- tetragonal Zn3CdO4 (P-4m2), +0.5% axial strain in the [001] direction: r2SCAN meta-GGA (remark: without LO-TO splitting) highest zone-center phonon frequency 541 cm⁻¹
- tetragonal Ga2YLa2 (P4/mbm): r2SCAN meta-GGA field gradient Vzz (Ga) -2.09 ×10²¹ V/m², field gradient's asymmetry (Ga) 0.53, quadrupole coupling size (Ga) 8.65 MHz, highest NQR line (Ga) 4.52 MHz
- MgZnSe2 (R3m): r2SCAN+rVV10 volume 24 Å³ per atom
- Gd4Al4O11 (P1): r2SCAN meta-GGA electrons per atom (filled shells, Gd 5d) 1.3, band centre from the valence band top (filled shells, Gd 5d) -5.70 eV, electrons per atom (filled shells, Gd 4f) 7.1, band centre from the valence band top (filled shells, Gd 4f) -5.71 eV, electrons per atom (filled shells, Al 3p) 0.8, band centre from the valence band top (filled shells, Al 3p) -6.48 eV
- hexagonal PdHfGe (P6_3mc): DFT (PBEsol) resistivity times mean free path, ρλ (in the basal plane) 37.49 10⁻¹⁶ Ω m², resistivity times mean free path, ρλ (along c) 37.33 10⁻¹⁶ Ω m², Poisson's ratio (Hill average) 0.312, longitudinal speed of sound in a polycrystal 4.538 km/s, transverse speed of sound in a polycrystal 2.373 km/s, elastic Debye temperature 307.1 K
- orthorhombic Bi4Ba3 (Cmcm): r2SCAN+rVV10 elastic constant (C11) 51.7 GPa, elastic constant (C12) 25.1 GPa, elastic constant (C13) 25.4 GPa, elastic constant (C22) 57.6 GPa, elastic constant (C23) 21.7 GPa, elastic constant (C33) 52.7 GPa
- monoclinic Zn3MgF8 (010) (Cm), outermost layer Zn3MgF8, subsurface Zn3MgF8, from the bulk band edges: r2SCAN meta-GGA surface ionization energy 8.0 eV
- BeB2 (Cmcm): r2SCAN meta-GGA formation energy -0.1 eV per atom [experiment: BeB2 (phase not stated): formation enthalpy = -15.5 kcal/mol (298 K)]